Within r²SCAN, Ge3Sb4O12 (I-43d) is found to have a pressure coefficient of the band gap dE_g/dP of -29.8 meV/GPa, a theoretical band-gap deformation potential dE_g/d ln V of 1.09 eV, a theoretical dE_g^dir/d ln V of 1.01 eV and a bulk modulus B of 36.5 GPa. Within r2SCAN+rVV10, C16H6O10Ti2 (I4122) (for T = 300 K) is found to have a thermal-conductivity-weighted median phonon group velocity of 2.3 km s⁻¹. Within HSE06, Ca4Ti3O10 (Pbca) is found to have an enthalpy of formation of -3.24 eV per atom. Measurements on it find a formation enthalpy of -5664.7 kJ/mol (298 K). Within r²SCAN, Ba2Zr6O13 (C2/m) is found to have a free-carrier plasma energy without interband screening of 1.91 eV, a minimum unscreened ħω_p over polarizations of 0.15 eV, a first (lowest) plasmon energy of 1.86 eV, an above-plasmon transparency window width of 3.52 eV, an absorptance averaged over the solar spectrum in the opaque limit of 78 % and a daylight transmittance of a 10 nm film of 89 %. Within r2SCAN+rVV10, Fm-3m Au(111) on Pnma TlAgTe(001) (remark: this method failed a lab check: work of separation) is found to have an ideal work of separation (W_sep) of 1.14 J/m2. BiGeTe3 (R-3) (temperature: 600, bands: hse06, carriers: electrons, doping: 19) was studied in strained cells' stresses (r2SCAN+rVV10), where its longitudinal elastic constant supplied to AMSET equals 43 GPa. Within r²SCAN, Gd2OSe2 (Pnma) (for T = 600 K) is found to have a lattice thermal conductivity (k_L) of 1.5 W/m·K, an isotopically pure lattice thermal conductivity of 1.5 W/m·K, a phonon thermal conductivity for a grain size of 100 nm of 1.2 W/m·K, a phonon thermal diffusivity of 0.83 mm²/s, an isochoric heat capacity per unit volume of 1.78 MJ/(m³ K) and a heat-capacity-weighted anharmonic linewidth-to-frequency ratio in percent of 3.3. γ-GdH3 was studied in r²SCAN, where its principal EFG component V_zz at the Gd site equals 7.07 ×10²¹ V/m², its EFG asymmetry parameter η at the Gd site equals 0.08, its magnitude of the Gd quadrupole coupling constant equals 217 MHz and its max. NQR freq. (Gd) equals 109 MHz. a-Nb-Te-O (cation ratio Nb:Te = 45:55) was studied in r²SCAN (remark: a learned potential made the glass), where its static relative permittivity equals 28.092. Within r²SCAN, LaCu3Si (I4mm) is found to have an interband contribution to ε_2 at 3 eV of 8.7 and an interband contribution to ε_2 at 5 eV of 8.8. Cr8Ni (I4/mmm) was studied in r²SCAN, where its enthalpy of formation equals 0.34 eV per atom. Sc2CrFeSi2C (Cm) was studied in r²SCAN, where its C44 equals 118 GPa, its C55 equals 85.1 GPa, its C66 equals 84.6 GPa, its C15 equals 27.2 GPa, its C25 equals 1.3 GPa and its C35 equals 3.4 GPa. Within r²SCAN, TaGe (Cmcm) (on the lattice of HfGe) (remark: doubtful) is found to have a mean carrier speed at the Fermi energy of 5.260 10⁵ m/s. MgPd5Al2 (Pbam) was studied in r²SCAN, where its mean net atomic charge of Mg from Bader analysis equals 1.60 e, its mean net atomic charge of Pd from Bader analysis equals -0.99 e and its mean net atomic charge of Al from Bader analysis equals 1.68 e. Within HSE06 + spin-orbit coupling, orthorhombic CuS is found to have a thermoelectric power of the undoped crystal parallel to the c axis at 300 K of 4 μV K⁻¹. Within r²SCAN, ZrNb3Ga2C2 (P3m1) is found to have an interband contribution to ε_2 at 3 eV of 17 and an interband contribution to ε_2 at 5 eV of 11.